{"compound": "monoclinic Ba₃MnSb₂O₉", "space_group": "C2/c, #15", "method": "r²SCAN+U", "rms displacement at 298 K (Ba, a) [Å]": 0.089, "rms displacement at 298 K (Ba, b) [Å]": 0.088, "rms displacement at 298 K (Ba, c) [Å]": 0.100, "rms displacement at 298 K (Mn, a) [Å]": 0.074, "rms displacement at 298 K (Mn, b) [Å]": 0.074, "rms displacement at 298 K (Mn, c) [Å]": 0.072}